DFT results

BaCoAtO6 (P312, No. 149) was studied in r2SCAN+U, where its computed smallest direct gap equals 1.71 eV, its computed E_g^SOC equals 1.44 eV and its computed smallest direct gap including spin–orbit coupling (SOC) equals 1.71 eV.
Y5AsTe5 (C2/m) was studied in r2SCAN+rVV10, where its shear modulus of elasticity equals 35.5 GPa, its Young's modulus E equals 88.0 GPa, its ν equals 0.24, its density ρ equals 5.77 g/cm^3, its K equals 55.9 GPa and its universal anisotropy equals 1.2.
a-Fe73W5B22 was studied in DFT-r2SCAN (remark: a learned potential made the glass), where its density ρ equals 8.174 g/cm^3, its average atomic coordination equals 12.115, its mean bond length equals 2.478 Å and its formation energy relative to the pure elements equals 0.056 eV atom⁻¹.
BaGa2Te4 (Cccm, No. 66) was studied in r2SCAN+SOC (remark: The undoped crystal's own electrons and holes change the coefficient by 10 μV/K or more up to 10¹⁸ per cm³ at 600 K and up to 10¹⁹ at 900 K, and the second set's often at heavier doping and lower temperature too. Those values, of which some even have their sign reversed, hang on the gap, and on giving electrons and holes the same relaxation time. r2SCAN usually makes a gap too narrow. HSE06 gives these bands a gap of 0.95 eV), where its relaxation-time-normalized electrical conductivity of the undoped crystal at 300 K equals 1.1e-05 ×10¹⁸ per Ω m s, its relaxation-time-normalized electrical conductivity of the undoped crystal at 600 K equals 0.012 ×10¹⁸ per Ω m s and its relaxation-time-normalized electrical conductivity of the undoped crystal at 900 K equals 0.16 ×10¹⁸ per Ω m s.